sinoite (Si₂N₂O), complex formed by the O vacancy and H at an interstitial site by r²SCAN (remark: v_O–H_i(+3) is lower with its parts further apart; the atom fills the vacancy) -> (+/3+) thermodynamic transition level above the valence band edge -0.70 eV
manganese iron niobium oxide Mn₂FeNbO₆ [R3], temperature: 600 K by r²SCAN+U -> phonon frequency below which 50% of the heat is carried 70 cm⁻¹, phonon frequency below which 90% of the heat is carried 186 cm⁻¹
LaYRh₂In₄ intermetallic [Amm2] by r²SCAN -> real permittivity ε′ at 633 nm 3.0, imaginary part of the dielectric function at 633 nm 19
Ba₈AgBi₅ intermetallic [I4̄] by r²SCAN+rVV10 -> effective mass of electrons in the (001) plane 8.2 m_0, me*[001] 0.55 m_0
FePt [P4/nmm] by PBEsol+DMFT -> maximum PM-phase persistent d-shell moment 2.203 μ_B, maximum short-time (τ = 0) d-shell moment 2.602 μ_B
ordered CoAl₀.₅Ga₀.₅Ge [Pmc2₁], superlattice, 1/1 stacking by r²SCAN -> N(E) within ~0.4 eV of EF 0.526 states/eV per atom
strontium lanthanum molybdenum oxide Sr₂LaMoO₆ [C2/m] by r²SCAN+U -> modulus of rigidity (G) 42.2 GPa, modulus of elasticity in tension 114 GPa, Poisson coefficient 0.35, density ρ 5.59 g/cm³, inverse volume compressibility 128 GPa, universal elastic anisotropy index 2.3
Hf₂Si(211)/BeS(110) interface by r²SCAN+rVV10 -> shortest interfacial contact distance 2.22 Å, interfacial dipole shift -0.154 eV
Ta5S2 [I4/mmm] by rev-vdW-DF2 -> volume per atom 17 Å^3/atom
Dy₃WO₆(BO₃) [P6₃], temperature: 600 K by r²SCAN -> lattice thermal conductivity along the a axis 1.5 W/(m K), LTC along the b-axis 1.5 W/(m K), lattice part of the thermal conductivity along c 2.0 W/(m K)
C₇H₄Br₂O [P2₁/m], +3% isotropic strain within the (010) plane by HSE06+D3 -> calculated minimum vertical band gap 3.162 eV, E_strain 1.417 meV atom⁻¹, mean biaxial stress (tension positive) 0.576 GPa
LaMgAu₄Ga₂ intermetallic [R3̄m] by r²SCAN -> 4s-projected electron count per Ga site in the occupied bands 1.4, EF-referenced center of mass of the occupied Ga 4s partial DOS -6.42 eV, 4p-projected electron count per Ga site in the occupied bands 2.5, EF-referenced center of mass of the occupied Ga 4p partial DOS -3.42 eV